Computed values

- Si3C2Ge (space group Cm, monoclinic): LDA unit cell volume 160.3 Å³, number of formula units Z 2
- In2ZnSnO4 (space group P-3m1, trigonal): LDA cell volume 121.7 Å³, number of formula units Z 1
- Cs2CeBr2Cl4 (space group I4/mmm, tetragonal): r2SCAN+rVV10 cell volume V 608.6 Å³, number of atoms in the cell 18
- PtNi3Ge2Si2 (space group Pm, monoclinic): PBEsol unit cell volume (8 atoms) 106.2 Å³
- Sn2GeSi5 (space group Imm2, orthorhombic): r2SCAN volume of the unit cell 764.7 Å³, number of atoms in the cell 32, volume per atom 23.90 Å³
- Dy3CoGaSe7 (space group P6_3, hexagonal): r2SCAN unit cell volume 558.5 Å³, number of formula units Z 2
- Li4FeAs2 (space group Immm, orthorhombic): LDA volume of the unit cell 290.9 Å³, number of formula units Z 2, volume per atom 20.78 Å³
- WTeSe (space group R3m): r2SCAN+rVV10 unit cell volume (hexagonal axes, Z = 3) 208.3 Å³
- Sr8Y3Cu8GaNb4O32 (space group Imm2, orthorhombic): r2SCAN cell volume V 1372 Å³, number of formula units Z 2, volume per atom 12.25 Å³
- Mo3Rh4Co (space group Cmm2, orthorhombic): PBEsol conventional cell volume 220.7 Å³, number of atoms in the cell 16, volume per atom 13.79 Å³
- Sn2AsS (space group R-3m, rhombohedral): LDA cell volume (hexagonal axes) 273.0 Å³, number of formula units Z 3
- Ti5In11 (space group P4mm, tetragonal): r2SCAN cell volume 328.0 Å³, number of atoms in the cell 16
- CuZr2 (space group C2/m): r2SCAN unit cell volume (Z = 4) 233.8 Å³
- β-TaNO (space group P21/c): r2SCAN unit-cell volume (Z = 4) 128.6 Å³
- Ca3Cd3H2 (space group P4mm, tetragonal): r2SCAN cell volume V 171.8 Å³, number of formula units Z 1, volume per atom 21.48 Å³
- GeScSbS4 (space group I-4m2, tetragonal): SevenNet-l3i5 (machine-learned potential) unit cell volume 310.1 Å³, number of atoms in the cell 14, volume per atom 22.15 Å³
- K4Ni3F10 (space group I4/mmm, tetragonal): r2SCAN+U unit cell volume (Z = 2) 468.5 Å³
- zinc-blende GaP (space group F-43m): PBE conventional cell volume 170.4 Å³, number of formula units Z 4
- CsLiO (space group P63/mmc): MACE-MPA-0 (machine-learned potential) unit-cell volume 109.6 Å³, number of atoms in the cell 6
- SnGe3 (space group R3m, rhombohedral): LDA unit-cell volume (hexagonal axes) 307.6 Å³, number of formula units Z 3, volume per atom 25.63 Å³
- Sr2Ti2As2OF2 (space group I4/mmm): PET-OMat-S (machine-learned potential) volume of the conventional unit cell (Z = 2) 326.3 Å³, volume per atom 18.13 Å³
- Ag2Al2SO3 (space group Pc, monoclinic): PBEsol volume of the unit cell 228.7 Å³, number of formula units Z 2, volume per atom 14.30 Å³
- Cd5Te4Se (space group P3m1, trigonal): HSE06+D3 unit-cell volume 646.4 Å³, number of formula units Z 2
- ScZr2Sn (space group P4/mmm, tetragonal): PBE cell volume (4 atoms) 89.36 Å³
- CsPbAlTe3 (space group Cmcm, orthorhombic): r2SCAN+rVV10 volume of the unit cell 919.7 Å³, number of atoms in the cell 24
- B5C6N5 (space group Cc, monoclinic): r2SCAN volume of the unit cell (Z = 8) 1197 Å³, volume per atom 9.350 Å³
- Gd3TaO7 (space group C222_1, orthorhombic): r2SCAN unit-cell volume 606.8 Å³, number of atoms in the cell 44, volume per atom 13.79 Å³
- CaBiS2I (space group C2/m, monoclinic): rev-vdW-DF2 unit cell volume (Z = 4) 574.6 Å³, volume per atom 28.73 Å³
- CsCl-type InRh (space group Pm-3m): PBEsol unit cell volume 32.43 Å³, number of formula units Z 1
- Co2MnAl (space group P4/mmm, tetragonal): r2SCAN volume of the conventional unit cell 46.60 Å³, number of atoms in the cell 4
- NaAgS (space group P4/nmm, tetragonal): mBEEF (remark: doubtful: the cell isn't fully relaxed) unit cell volume 118.0 Å³, number of formula units Z 2
- CaCd2AsSb (space group P3m1, trigonal): PBEsol volume of the conventional unit cell 128.7 Å³, number of atoms in the cell 5